Simulation summary

r²SCAN run on Nb2Ga3 (Fdd2) finished: DOS at EF = 0.46 per eV per atom
r2SCAN+rVV10 run on Se0.53Sb0.47 glass (remark: a learned potential made the glass) finished: specific heat capacity in the harmonic approximation at 100 K = 0.196 J g⁻¹ K⁻¹, specific heat capacity in the harmonic approximation at 150 K = 0.223 J g⁻¹ K⁻¹, specific heat capacity in the harmonic approximation at 200 K = 0.235 J g⁻¹ K⁻¹, specific heat capacity in the harmonic approximation at 250 K = 0.240 J g⁻¹ K⁻¹, specific heat capacity in the harmonic approximation at room temperature = 0.244 J g⁻¹ K⁻¹, specific heat capacity in the harmonic approximation at 400 K = 0.247 J g⁻¹ K⁻¹
r2SCAN+rVV10 run on Bi15Po2O16Cl15 (P4mm) finished: ρ_calc = 7.85 g/cm^3, signed distance to the hull of all other phases (positive above) = 37 meV/atom, E_coh = 3.67 eV per atom
r²SCAN run on SrAu2Al (Pnma) finished: CIE L* = 80, colour parameter a* = 3, b* value = 1, CIELAB chroma C* = 3
r2SCAN+U run on ScMoO4 (Pbcn), evaluated at temperature T = 600 K finished: median MFP of heat-carrying phonons = 11 nm, v_median of heat-carrying phonons = 3.5 km/s, median τph (heat carriers) = 2.9 ps
BEEF-vdW run on Cu4ZrTe4 (I-42m) finished: conduction-band effective mass = 0.68 m_0
r²SCAN run on FeCoNi3 (Cm) finished: formation energy from the elements = -0.05 eV per atom
r²SCAN run on K2RhAgH6 (P-3m1) finished: K 3p orbital occupancy per atom = 6.0, K 3p-band center vs. VBM (occupied states) = -13.17 eV, Rh 4d orbital occupancy per atom = 8.4, Rh 4d-band center vs. VBM (occupied states) = -1.74 eV, Ag 4d orbital occupancy per atom = 9.9, Ag 4d-band center vs. VBM (occupied states) = -2.77 eV
r²SCAN run on Hf4GaC2S (P-6m2) (remark: metallic, and in good metals electrons carry most of the heat) finished: ratio of bulk modulus to shear modulus = 1.33, longitudinal elastic wave velocity (vl) = 5.40 km/s, shear-wave speed cs = 3.31 km/s, mean sound speed = 3.65 km/s, Debye temperature θD = 436 K, minimum phonon thermal conductivity = 1.1 W/mK
r²SCAN run on LaYPt2Ga2 (P-3m1), (10-10) surface plane, top layer LaY, then PtGa and, on the other side, top layer PtGa, then PtGa finished: average surface energy = 1.47 J/m2, mean tensile surface stress averaged over in-plane directions = 0.5 N/m
HSE run on MnAl2Se2S2 (C2), (010) surface plane, top layer a half layer of Al, then 2 S, from the bulk band edges finished: surface electron affinity = 4.40 eV
r²SCAN run on NdCoC2 (Cc) finished: stiffness matrix element C11 = 284 GPa, stiffness matrix element C12 = 104 GPa, stiffness matrix element C13 = 98.8 GPa, stiffness matrix element C22 = 279 GPa, stiffness matrix element C23 = 98.4 GPa, stiffness matrix element C33 = 371 GPa
DD-RSH-CAM run on Ge4Se3S (P-1), tantalum-for-germanium substitution, 2i Wyckoff site with reduced coordinates (0.24, 0.62, 0.62) finished: transition level ε(-/2-) measured from the VBM = 1.38 eV, transition level ε(-/2-) measured down from the CBM = 0.07 eV
r2SCAN+rVV10 run on Tl2CeUS4 (P2/m) finished: total magnetic moment per atom = 0.00 μB/atom
r2SCAN+U+rVV10 run on TlVCl3 (P63/mmc) finished: electron DOS effective mass = 5.7 m_0, NC (300 K) = 3.4e+20 cm⁻³, ΔE to next CB (same spin) = 0.00 eV, hole effective mass mh* = 8.8 m_0, density of states effective mass of holes = 15 m_0, effective valence band density of states (300 K) = 1.4e+21 cm⁻³
r²SCAN run on FeSbSe (P21/c) finished: hull distance = 137 meV/atom, E_coh = 3.38 eV per atom, ρ_calc = 7.90 g/cm^3, ΔHf (incl. SOC) = -0.135 eV per atom [experimental value: density 7.65 g/cm³ (arsenopyrite type, 298 K, X-ray density)]